DFT results

According to PET-OMAD-S (machine-learned potential), orthorhombic Cu3BrI2 (Imm2, no. 44) has a VRH shear modulus G of 14.70 GPa, a VRH Young's modulus of 40.18 GPa, a Hill-averaged Poisson ratio of 0.367, a longitudinal sound velocity vl (polycrystalline) of 3.457 km/s, a shear sound speed (polycrystalline) of 1.585 km/s and a Debye temperature derived from elastic moduli of 182.3 K. According to r2SCAN, monoclinic Al3Ni7La2 (P2/m, no. 10) has a reflectance (λ = 450 nm) of 50 %, a reflectance (λ = 550 nm) of 57 %, a reflectance (λ = 633 nm) of 61 % and a reflectance (λ = 650 nm) of 61 %. According to r²SCAN+U+rVV10, monoclinic MnMgCsBr5 (C2/c, no. 15) has an antiferromagnetic ordering temperature of 2.3 K, a mean-field estimate of the ordering temperature of 3.1 K, a Curie–Weiss θ of -3.1 K, a total magnon bandwidth W_mag of 0.32 meV, a spin-wave velocity along the fastest direction of 0.25 km/s and a lowest magnon velocity of 0.13 km/s. At the r²SCAN+rVV10 level, triclinic C10H20CuN2O4 (P1, no. 1) shows an effective valence band density of states (300 K) of 3.2e+20 per cm³, an energy separation to the next valence band of the same spin of 0.97 eV and an energy distance to the opposite-spin VBM of 0.63 eV. At the r²SCAN shifted to the HSE06 gap level, AlTa(PO4)2(SO4) (Cc) shows a long-wavelength refractive index of 1.67, a high-frequency dielectric constant of 2.78, a n(589 nm) of 1.69, a static electronic birefringence of 0.033, a refractive-index anisotropy at 589 nm of 0.037 and an Abbe number of 41. According to r²SCAN+rVV10, tetragonal CaFrP (P4/nmm, no. 129) has a theoretical minimum direct band gap of 2.03 eV, a theoretical band gap including spin-orbit coupling of 1.78 eV and a theoretical min. direct gap (incl. SOC) of 2.00 eV. At the HSE06 level, triclinic C18H30CdN4O6S2 (P-1, no. 2) shows a theoretical minimum direct band gap of 3.93 eV and a theoretical band gap including spin-orbit coupling of 3.91 eV. According to r2SCAN, NaBO2 (R-3c) has a magnetic moment per atom of 0.00 μ_B/atom. At the PBEsol level, tetragonal AlN (110) (P42/mnm, no. 136) (16.8 Å film) shows an E_vac − E_VBM of 5.74 eV. When AlN (P63mc) is measured, the surface ionisation energy is 9.5 eV (air-exposed epitaxial film, unchanged after sputter and anneal, synchrotron ARUPS). At the r2SCAN level, a random alloy of In0.625V0.375N (P63mc) (remark: The cell didn't keep the structure that is given, since its atoms moved up to 0.9 Å from their sites, so its values are those of a distorted form) shows a volume of 14.1 Å³ per atom. According to r²SCAN+rVV10, monoclinic Rh2Ba6AsBr3 (C2/m, no. 12) has a mean Bader atomic volume of barium of 29.6 Å³, a mean Bader atomic volume of rhodium of 38.4 Å³, a mean Bader atomic volume of arsenic of 43.8 Å³ and a mean Bader atomic volume of bromine of 42.7 Å³. According to r2SCAN, orthorhombic ZnCu3La4 (Pmm2, no. 25) (remark: metallic, and in good metals electrons carry most of the heat) has a B/G of 4.00, a P-wave velocity VP of 3.20 km/s, a transverse sound velocity of 1.39 km/s, an average sound velocity of 1.57 km/s, a Debye temperature θD of 159 K and a lower limit of lattice thermal conductivity of 0.39 W m⁻¹ K⁻¹. According to r²SCAN+U, monoclinic ScAu2FeO6 (C2/c, no. 15) has a number of electrons in occupied 3d states per Fe atom of 5.7, an occupied Fe 3d band center relative to the valence band maximum of -6.34 eV, a number of electrons in occupied 5d states per Au atom of 8.8, an occupied Au 5d band center relative to the valence band maximum of -4.01 eV, a number of electrons in occupied 3d states per Sc atom of 1.2 and an occupied Sc 3d band center relative to the valence band maximum of -3.66 eV. At the r2SCAN level, monoclinic Ru5Ti3P4 (Pm, no. 6) shows an unscreened Drude plasma frequency ħω_p of 1.63 eV, a minimum principal-axis bare plasma energy ħω_p,min of 0.89 eV, a lowest-energy plasmon of 23.07 eV, a fraction of incident sunlight absorbed by an opaque specimen of 44 %, a visible light transmittance of a 10 nm film of 15 % and a hyperbolic bandwidth of 0.00 eV. According to r2SCAN, YCrB4-type AlTmB4 has an interband contribution to ε2 at 0.5 eV of 80, an interband contribution to ε2 at 0.75 eV of 44, an interband contribution to ε2 at 1 eV of 25, an interband contribution to ε2 at 1.25 eV of 17, an interband contribution to ε2 at 1.5 eV of 14 and an interband contribution to ε2 at 2 eV of 9.5. According to HISS, tetragonal CuIrMg4 (I422, no. 97) (at 2.5 GPa) (remark: without LO-TO splitting) has a highest optical phonon frequency at Γ of 317 cm^-1. At the r2SCAN level, monoclinic RuScSr2O6 (C2/m, no. 12) shows an elastic constant C46 of 3.5 GPa. According to r²SCAN, against HSE06's band edges, Fe_i in orthorhombic TiZrO4 (P21212, no. 18) has a distance of the deepest charge transition level from the closer band edge of 1.93 eV. According to HSE06 + spin-orbit coupling, p-type carriers in orthorhombic BeGeN2 (Pna21, no. 33) has a (PF/τ)_max (300 K, abs(S) ≥ 100 μV/K) of 13 ×10¹⁰ W/(m K² s). At the M06-SX level, chalcopyrite SnZnN2 (+1% biaxial strain in the (001) plane, other dimensions held) shows a theoretical energy gap of 1.53 eV. At the r²SCAN+U level, monoclinic Na2NiV2O4F6·2H2O (P21/c, no. 14) shows a Vzz at the Na nucleus of 0.79 ×10²¹ V/m², an EFG asymmetry (Na) of 0.16, a magnitude of e²qQ/h at the Na site of 1.98 MHz, a Na NQR frequency ν_NQR (highest line) of 0.997 MHz, a Vzz at the Ni nucleus of -2.38 ×10²¹ V/m² and an EFG asymmetry (Ni) of 0.47. According to r²SCAN+rVV10, K2SbBr5 (C2) has a dNN(Sb–Br) of 2.62 angstrom and a dNN(K–Br) of 3.22 angstrom. At the r²SCAN + spin-orbit coupling level, RbGdTe4 (P4/nbm) shows a Gd orbital moment for magnetization along [110] of 0.022 μB and a Gd orbital moment for magnetization along [1 −1 0] of 0.023 μB. At the r²SCAN+rVV10 level, the rock salt-type KCl(110)/Cu3Au(111) interface shows an equilibrium interface separation deq of 2.75 angstrom.